Simulation summary

formula	symmetry	theory	result
CsKCl₂	P4/mmm	PBE+D3(BJ)	cell volume V 127.6 Å³; number of formula units Z 1
NiCrO₃	R3c	r2SCAN+U+rVV10	cell volume V (hexagonal axes, 30 atoms) 281.1 Å³; volume per atom 9.370 Å³
Ta₂Ir₃B₅	C2/m	r2SCAN meta-GGA	cell volume V 422.4 Å³; number of formula units Z 4
ZnSnS₃	R-3	MACE-MPA-0 (machine-learned potential)	volume of the unit cell (hexagonal axes) 701.5 Å³; number of atoms in the cell 30; volume per atom 23.38 Å³